DFT results

monoclinic AgBi₂Pd₈ (C2/m, no. 12) by DFT-r2SCAN → colour CIELAB (L*) 82, colour CIELAB (a*) 1, colour CIELAB (b*) 2, colour CIELAB (C*) 2
double perovskite La₂O₆PtZn, zinc vacancy by r2SCAN with HSE06 band edges (remark: further charges may be stable) → emission width at 300 K (electron capture at charge -1) 0.51 eV
glassy Si₀.₄₆Al₀.₄₄Ti₀.₁O₁.₂₇N₀.₃₄ by DFT-HSE06 (remark: a learned potential made the glass) → computed gap with tail states 3.491 eV
triclinic P₄Pr₃Rb₃S₁₆ (P-1, no. 2), fluorine replacing sulfur, most favourable growth environment for this defect, position 2i, (x, y, z) = (0.27, 0.08, 0.7) by r2SCAN+rVV10 with HSE06 band edges → formation energy with Fermi level at valence band top (charge +1) -0.21 eV, formation energy with Fermi level at valence band top (charge 0) 1.71 eV, formation energy with Fermi level at valence band top (charge -1) 3.08 eV
GaAlN2 (R-3m), at 9 GPa by DFT-PBEsol (remark: without LO-TO splitting) → top optical phonon 786 cm-1
hexagonal GaPt₂Sb (P-6m2, no. 187) by DFT-r2SCAN → elastic constant (C11) 193 GPa, elastic constant (C12) 141 GPa, elastic constant (C13) 94.1 GPa, elastic constant (C33) 337 GPa, elastic constant (C44) 51.3 GPa
orthorhombic CoGe₂Th (Cmcm, no. 63) by DFT-r2SCAN → bulk modulus 132 GPa
orthorhombic La₂SiZn₅ (Cmcm, no. 63) by DFT-r2SCAN → plasma frequency 2.73 eV, rms Fermi velocity 3.41 ×10⁵ m/s, resistivity times mean free path 26.6 ×10⁻¹⁶ Ω m², lowest plasma frequency 2.18 eV, highest plasma frequency 3.16 eV, resistivity times mean free path along best axis 20.5 ×10⁻¹⁶ Ω m²
hexagonal CaPtSn (P-62m, no. 189), (10-10) surface, film thickness 19.1 Å by SG4 → density of states within about 0.2 eV of the Fermi level 0.473 states/eV per atom
orthorhombic CdHgTe₂ (Pmn2₁, no. 31), at a temperature of 300 K by r2SCAN+rVV10 → frequency below which heat is carried in 100 nm grains (50%) 35 cm-1, frequency below which heat is carried in 100 nm grains (90%) 76 cm-1
Fd-3m Pd13Te3(111) on Fm-3m Cu(111) by r2SCAN+rVV10 → work of separation 2.89 J/m², shortest distance across 2.42 Å, contact potential -0.276 eV
monoclinic F₆MoTi (C2/m, no. 12) by r2SCAN+U → mean electron mass 7.40 m_e
orthorhombic As₄Mg₅Rb₂ (Cmcm, no. 63), copper replacing magnesium, at (x, y, z) = (0.14, 0.37, 0.25), Wyckoff 8g by r2SCAN+rVV10 with HSE06 band edges (remark: further charges may be stable) → zero phonon line (electron capture at charge 0) 1.33 eV, relaxation energy (electron capture at charge 0) 0.23 eV, mean phonon energy (electron capture at charge 0) 28 meV, lower bound on the Huang Rhys factor (electron capture at charge 0) 8.2, classical barrier to nonradiative capture (electron capture at charge 0) 1.28 eV, emission peak if radiative (electron capture at charge 0) 1.10 eV
CaFe2Si2 (I4/mmm) by PET-OMat-S (machine-learned potential) (remark: doubtful: it relaxed to a cell whose proportions differ from the given one's by over 8%) → volume 15.4 Å³/atom
Nb12MnAl3 (Pmmm) by DFT-r2SCAN → energy of formation -0.18 eV/atom
ZrMo2O8 (C2/c) by r2SCAN shifted to the HSE06 gap → refractive index at 589 nm (at 19° from c) 2.15, refractive index at 589 nm (along b) 2.28, refractive index at 589 nm (at 14° from a) 2.33